Crystal  Space group  Functional  Result
monoclinic Au<sub>2</sub>Cu<sub>2</sub>Ga  C2/c, #15  DFT (r2SCAN)  PDOS(E<sub>F</sub>) of copper 3d orbitals per eV per atom of Cu 0.093; PDOS(E<sub>F</sub>) of gold 5d orbitals per eV per atom of Au 0.081; PDOS(E<sub>F</sub>) of gallium 4s orbitals per eV per atom of Ga 0.11; PDOS(E<sub>F</sub>) of gallium 4p orbitals per eV per atom of Ga 0.39
HfZrCu  Cmcm  DFT (r2SCAN)  d<sub>NN</sub>(Zr–Cu) 2.84 Å; d<sub>NN</sub>(Hf–Cu) 2.85 Å